Task: estimate the r2SCAN result for Al<sub>4</sub>CoSc<sub>2</sub>Ge<sub>2</sub> [I4/mmm].
Answer: shear modulus 70.1 GPa, Young's modulus 172 GPa, Poisson ratio 0.23, density 4.41 g/cm³, hydrostatic bulk modulus 105 GPa and universal anisotropy index 0.15

Q: What does r2SCAN give for SrMg2SnSi [I4mm]?
A: The bulk modulus is 48 GPa.

Task: estimate the r2SCAN result for PtPdIr [P3m1].
Answer: field gradient Vzz (Pd) 2.25 ×10²¹ V/m², field gradient's asymmetry (Pd) 0.00, quadrupole coupling size (Pd) 35.8 MHz and highest NQR line (Pd) 10.8 MHz

Task: estimate the r2SCAN+D3(BJ)-ATM result for Br substituting for S in lautite (CuAsS) [Pnma] (1 in 8).
Answer: density of states within about 0.4 eV of the Fermi level 0.177 states/eV per atom

Q: What does r2SCAN give for NdIrSi [P213]?
A: The permittivity at 633 nm (ε1) is 2.7 and the permittivity at 633 nm (ε2) is 23.

Task: estimate the r2SCAN result for Zn<sub>4</sub>AuNb [P6/mmm].
Answer: shear modulus 48.9 GPa, Young's modulus 130 GPa, Poisson ratio 0.33, density 10 g/cm³, hydrostatic bulk modulus 128 GPa and universal anisotropy index 0.99

Task: estimate the r2SCAN+rVV10 result for a (102)-oriented AgLaSb<sub>2</sub> surface [P4/nmm] (terminated by LaAgSb over Sb).
Answer: tensile surface stress averaged over directions 0.0 N/m

Q: What does r2SCAN+U give for MoInMg<sub>2</sub>O<sub>6</sub> [P1] (T/K = 300)?
A: The lattice thermal conductivity within one 100 nm grain (a) is 4.0 W/(m K), the lattice thermal conductivity within one 100 nm grain (b) is 4.1 W/(m K) and the lattice thermal conductivity within one 100 nm grain (c) is 4.1 W/(m K).